TaTi glass (atomic ratio Ta:Ti = 51:49) by r²SCAN (remark: a learned potential made the glass; some cells are partly ordered) -> states at Fermi level 1.1 per eV per atom, bare Sommerfeld coefficient 3.0 ×10⁻⁴ k_B/K per atom
Ho6RhBi2 [No. 189] by r²SCAN+rVV10 -> states at Fermi level 0.47 per eV per atom, unenhanced Sommerfeld coefficient 10.08 mJ/(mol K²), density 10.32 g/cm³, net moment without 4f moments 3.13 μB per formula unit, formation energy with spin-orbit coupling -0.747 eV/atom
NiZrTi glass (atomic ratio Ni:Zr:Ti = 64:19:17) by r²SCAN (remark: a learned potential made the glass; some cells are partly ordered) -> states at Fermi level 0.76 per eV per atom, bare Sommerfeld coefficient 2.2 ×10⁻⁴ k_B/K per atom
amorphous Mg60Ni21Al19 by r²SCAN (remark: a learned potential made the glass) -> states at Fermi level 0.35 per eV per atom, bare Sommerfeld coefficient 1.01 ×10⁻⁴ k_B/K per atom
MoYTi glass (atomic ratio Mo:Y:Ti = 60:24:16) by r²SCAN (remark: a learned potential made the glass) -> states at Fermi level 0.95 per eV per atom, bare Sommerfeld coefficient 2.8 ×10⁻⁴ k_B/K per atom
Tm6CoBi2 [No. 189] by r²SCAN+rVV10 -> states at Fermi level 0.47 per eV per atom, unenhanced Sommerfeld coefficient 9.90 mJ/(mol K²), density 10.6 g/cm³, net moment without 4f moments 3.14 μB per formula unit, formation energy with spin-orbit coupling -0.540 eV/atom
Er6CoTe2 [No. 38] by r²SCAN+rVV10 -> states at Fermi level 0.85 per eV per atom, unenhanced Sommerfeld coefficient 18.00 mJ/(mol K²), density 9.70 g/cm³, net moment without 4f moments 0.00 μB per formula unit
amorphous Ni63Ir28P9 by r²SCAN (remark: a learned potential made the glass; some cells are partly ordered) -> states at Fermi level 1.3 per eV per atom, bare Sommerfeld coefficient 3.7 ×10⁻⁴ k_B/K per atom
amorphous Ni51N28Si21 by r²SCAN (remark: a learned potential made the glass; the alloy has partly unmixed) -> states at Fermi level 0.52 per eV per atom, bare Sommerfeld coefficient 1.4 ×10⁻⁴ k_B/K per atom
Sm2Cr2C3 [C2/m] by r²SCAN -> states at Fermi level 0.49 per eV per atom, unenhanced Sommerfeld coefficient 7.98 mJ/(mol K²), density 7.40 g/cm³, net moment without 4f moments 0.00 μB per formula unit
WB glass (atomic ratio W:B = 63:37) by r²SCAN (remark: a learned potential made the glass) -> states at Fermi level 0.41 per eV per atom, bare Sommerfeld coefficient 1.15 ×10⁻⁴ k_B/K per atom
CuNbNiTiZr glass (atomic ratio Cu:Nb:Ni:Ti:Zr = 25:18.8:18.8:18.8:18.8) by r²SCAN (remark: a learned potential made the glass) -> states at Fermi level 0.88 per eV per atom, bare Sommerfeld coefficient 2.5 ×10⁻⁴ k_B/K per atom